Computed values

PET-OMat-S (machine-learned potential) run on rhombohedral lithium tin oxide (Li8SnO6) (space group R-3) finished: volume of the unit cell (hexagonal axes, Z = 3) = 405.4 Å³
r²SCAN run on WO3 (space group P21/c) finished: conventional cell volume = 214.7 Å³, number of atoms in the cell = 16, volume per atom = 13.42 Å³